When Ca1 Ge1 Ni1 in I4₁md, No. 109 is calculated with DFT-r2SCAN, the magnitude of e²qQ/h at the Ni site is 11.8 MHz, the frequency of the uppermost Ni NQR line is 6.34 MHz, the main component V_zz of the EFG tensor at Ge is -8.76 ×10²¹ V/m², the EFG asymmetry (Ge) is 0.88, the magnitude of e²qQ/h at the Ge site is 41.5 MHz and the frequency of the uppermost Ge NQR line is 6.46 MHz.
When Gd1 Ge1 Ru1 in Pnma, No. 62 is calculated with DFT-r2SCAN, the magnitude of e²qQ/h at the Ru site is 74.8 MHz, the frequency of the uppermost Ru NQR line is 22.1 MHz, the main component V_zz of the EFG tensor at Ge is 5.52 ×10²¹ V/m², the EFG asymmetry (Ge) is 0.39, the magnitude of e²qQ/h at the Ge site is 26.1 MHz and the frequency of the uppermost Ge NQR line is 4.30 MHz.
We ran DFT-r2SCAN on Au2ZnAl in P4mm and found that its magnitude of e²qQ/h at the Al site is 8.92 MHz and its frequency of the uppermost Al NQR line is 2.68 MHz.
We ran DFT-r2SCAN on Cr2 Ga4 Hf1 in I4/mmm, No. 139 and found that its magnitude of e²qQ/h at the Cr site is 5.90 MHz, its frequency of the uppermost Cr NQR line is 2.95 MHz, its main component V_zz of the EFG tensor at Ga is 3.91 ×10²¹ V/m², its EFG asymmetry (Ga) is 0.03, its magnitude of e²qQ/h at the Ga site is 16.2 MHz and its frequency of the uppermost Ga NQR line is 8.09 MHz.
We ran DFT-r2SCAN on NaCuCd2F8 in Cmmm and found that its magnitude of e²qQ/h at the Cu site is 16.3 MHz, its frequency of the uppermost Cu NQR line is 8.15 MHz, its main component V_zz of the EFG tensor at Cd is -3.48 ×10²¹ V/m² and its EFG asymmetry (Cd) is 0.32.
When Pd8 Ta1 V2 in C2/m, No. 12 is calculated with DFT-r2SCAN, the magnitude of e²qQ/h at the V site is 0.982 MHz and the frequency of the uppermost V NQR line is 0.193 MHz.
When Ga1 In1 Sc1 Zn1 in Pmmm, No. 47 is calculated with DFT-r2SCAN, the magnitude of e²qQ/h at the Zn site is 8.02 MHz, the frequency of the uppermost Zn NQR line is 2.34 MHz, the main component V_zz of the EFG tensor at In is 9.97 ×10²¹ V/m², the EFG asymmetry (In) is 0.29, the magnitude of e²qQ/h at the In site is 186 MHz and the frequency of the uppermost In NQR line is 30.8 MHz.
We ran r2SCAN+rVV10 on B1 Be2 F2 H4 N1 O3 in R3, No. 146 and found that its magnitude of e²qQ/h at the B site is 2.57 MHz, its frequency of the uppermost B NQR line is 1.28 MHz, its main component V_zz of the EFG tensor at O is 5.99 ×10²¹ V/m², its EFG asymmetry (O) is 0.59, its magnitude of e²qQ/h at the O site is 3.71 MHz and its frequency of the uppermost O NQR line is 1.05 MHz.
When Al8 Cr4 Th1 in I4/mmm, No. 139 is calculated with DFT-r2SCAN, the magnitude of e²qQ/h at the Cr site is 9.79 MHz and the frequency of the uppermost Cr NQR line is 5.21 MHz.
We ran DFT-r2SCAN on As1 Ga1 Sc4 Se2 in P2/m, No. 10 and found that its magnitude of e²qQ/h at the As site is 8.38 MHz and its frequency of the uppermost As NQR line is 4.20 MHz.
When Ag3 C6 Cd1 K1 N6 in P312, No. 149 is calculated with DFT-r2SCAN, the magnitude of e²qQ/h at the N site is 3.35 MHz and the frequency of the uppermost N NQR line is 2.54 MHz.
When Hf1 Pd4 Sn1 Zn2 in P4/mmm, No. 123 is calculated with DFT-r2SCAN, the magnitude of e²qQ/h at the Pd site is 83.6 MHz, the frequency of the uppermost Pd NQR line is 25.1 MHz, the main component V_zz of the EFG tensor at Sn is 2.80 ×10²¹ V/m² and the EFG asymmetry (Sn) is 0.00.
We ran DFT-r2SCAN on Sc2CuAl3 in P63/mmc and found that its magnitude of e²qQ/h at the Cu site is 8.00 MHz, its frequency of the uppermost Cu NQR line is 4.00 MHz, its main component V_zz of the EFG tensor at Al is 0.94 ×10²¹ V/m², its EFG asymmetry (Al) is 0.39, its magnitude of e²qQ/h at the Al site is 3.33 MHz and its frequency of the uppermost Al NQR line is 0.971 MHz.
We ran r2SCAN+rVV10 on Cr2 Te6 V1 in C2/m, No. 12 and found that its magnitude of e²qQ/h at the V site is 2.29 MHz and its frequency of the uppermost V NQR line is 0.488 MHz.
When ordered ZrSb₀.₂₅As₀.₂₅P₀.₅ in P-6m2, No. 187 is calculated with DFT-r2SCAN, the magnitude of e²qQ/h at the As site is 11.4 MHz, the frequency of the uppermost As NQR line is 5.69 MHz, the main component V_zz of the EFG tensor at P is 0.62 ×10²¹ V/m² and the EFG asymmetry (P) is 0.00.
We ran DFT-r2SCAN on Ni2 Si1 Sr1 in Pmmn, No. 59 and found that its magnitude of e²qQ/h at the Ni site is 22.2 MHz, its frequency of the uppermost Ni NQR line is 11.3 MHz, its main component V_zz of the EFG tensor at Si is 4.27 ×10²¹ V/m² and its EFG asymmetry (Si) is 0.23.
When Au1 Mg1 Zr1 in P-62m, No. 189 is calculated with DFT-r2SCAN, the magnitude of e²qQ/h at the Zr site is 23.9 MHz and the frequency of the uppermost Zr NQR line is 6.52 MHz.
When SrMgZn2Ga2 in P-3m1 is calculated with DFT-r2SCAN, the magnitude of e²qQ/h at the Mg site is 0.498 MHz, the frequency of the uppermost Mg NQR line is 0.149 MHz, the main component V_zz of the EFG tensor at Zn is 5.26 ×10²¹ V/m², the EFG asymmetry (Zn) is 0.00, the magnitude of e²qQ/h at the Zn site is 15.5 MHz and the frequency of the uppermost Zn NQR line is 4.65 MHz.
We ran DFT-r2SCAN on ScZrZnIn in Pmmm and found that its magnitude of e²qQ/h at the Zr site is 4.81 MHz, its frequency of the uppermost Zr NQR line is 1.29 MHz, its main component V_zz of the EFG tensor at Zn is -5.09 ×10²¹ V/m², its EFG asymmetry (Zn) is 0.51, its magnitude of e²qQ/h at the Zn site is 15.0 MHz and its frequency of the uppermost Zn NQR line is 4.30 MHz.